First-principles data

Formula, Space group, Functional, Total magnetic moment [μB per formula unit]
CoMnO3, R-3, r2SCAN+U, 0.00